## monoclinic La6IrAg2 (No. 14)
r2SCAN results
net spin moment μ_S from a spin-orbit calculation: 1.08 μB per formula unit

## Pu5Pb4 (P63/mcm)
r2SCAN results
net spin moment μ_S from a spin-orbit calculation: 27.97 μB per formula unit

## Rb5ThO5 (C2/m)
r2SCAN results
net spin moment μ_S from a spin-orbit calculation: 0.09 μB per formula unit

## rhombohedral ZrWAl (No. 166)
r2SCAN results
net spin moment μ_S from a spin-orbit calculation: 0.26 μB per formula unit

## tetragonal TaNbNi14 (No. 123)
r2SCAN results
net spin moment μ_S from a spin-orbit calculation: 4.63 μB per formula unit

## triclinic Fe2InSnO6 (No. 1)
r2SCAN+U results
net spin moment μ_S from a spin-orbit calculation: 1.00 μB per formula unit

## hexagonal Ba6PdSb2 (No. 189)
r2SCAN+rVV10 results
net spin moment μ_S from a spin-orbit calculation: 0.44 μB per formula unit

## ThRu2 (Fd-3m)
r2SCAN results
net spin moment μ_S from a spin-orbit calculation: 0.12 μB per formula unit

## tetragonal Pd12Au3Ge (No. 123)
r2SCAN results
net spin moment μ_S from a spin-orbit calculation: 0.85 μB per formula unit

## hexagonal Bi3SiO7 (No. 173)
r2SCAN results
net spin moment μ_S from a spin-orbit calculation: 0.99 μB per formula unit

## Cs8Ir3O8 (C2/m)
r2SCAN+rVV10 results
net spin moment μ_S from a spin-orbit calculation: 1.04 μB per formula unit

## hexagonal Sc6ZnBi2 (No. 189)
r2SCAN results
net spin moment μ_S from a spin-orbit calculation: 6.15 μB per formula unit